First-principles data

crystal, space group, system, functional, surface ionization potential (IP) [eV]
AsPO₄ (001), No. 62, "terminated by 2 O (out of PO₂), with As, P (out of PO₂) and O beneath, from the bulk band edges", r2SCAN+rVV10, 7.75